BaCuAsF in P4/nmm was studied in DFT-r2SCAN, where its energy above hull equals 11 meV/atom, its cohesive energy equals 4.37 eV/atom, its states at Fermi level equals 0.34 per eV per atom, its unenhanced Sommerfeld coefficient equals 3.24 mJ/(mol K²) and its density equals 5.99 g/cm³.
Sc3As2S in Immm was studied in DFT-r2SCAN, where its energy above hull equals 0.0 meV/atom, its cohesive energy equals 5.26 eV/atom, its states at Fermi level equals 0.28 per eV per atom, its unenhanced Sommerfeld coefficient equals 3.96 mJ/(mol K²) and its density equals 4.47 g/cm³.
Within DFT-r2SCAN, CoNiPt in I4mm is found to have an energy above hull of 59 meV/atom, a cohesive energy of 5.08 eV/atom, a states at Fermi level of 0.74 per eV per atom, an unenhanced Sommerfeld coefficient of 5.28 mJ/(mol K²), a density of 13.93 g/cm³ and a formation energy with spin-orbit coupling of -0.057 eV/atom.
CaLaNi2 in Amm2 was studied in DFT-r2SCAN, where its energy above hull equals 40 meV/atom, its cohesive energy equals 4.00 eV/atom, its states at Fermi level equals 0.71 per eV per atom, its unenhanced Sommerfeld coefficient equals 6.72 mJ/(mol K²) and its density equals 5.51 g/cm³.
Within DFT-r2SCAN, CaLa12In3 in P4/mmm is found to have an energy above hull of 45 meV/atom, a cohesive energy of 3.79 eV/atom, a states at Fermi level of 1.27 per eV per atom, an unenhanced Sommerfeld coefficient of 47.7 mJ/(mol K²) and a density of 6.22 g/cm³.
TiMoAs2 in Pmc21 was studied in DFT-r2SCAN, where its energy above hull equals 25 meV/atom, its cohesive energy equals 4.67 eV/atom, its states at Fermi level equals 0.36 per eV per atom, its unenhanced Sommerfeld coefficient equals 3.40 mJ/(mol K²) and its density equals 7.30 g/cm³.
YNi2Ga2B in P4/mmm was studied in DFT-r2SCAN, where its energy above hull equals 81 meV/atom, its cohesive energy equals 4.74 eV/atom, its states at Fermi level equals 0.47 per eV per atom, its unenhanced Sommerfeld coefficient equals 6.60 mJ/(mol K²) and its density equals 7.00 g/cm³.
Mo2IrPt in Pmm2 was studied in DFT-r2SCAN, where its energy above hull equals 0.0 meV/atom, its cohesive energy equals 6.37 eV/atom, its states at Fermi level equals 0.51 per eV per atom, its unenhanced Sommerfeld coefficient equals 4.76 mJ/(mol K²), its density equals 16.14 g/cm³ and its formation energy with spin-orbit coupling equals -0.351 eV/atom.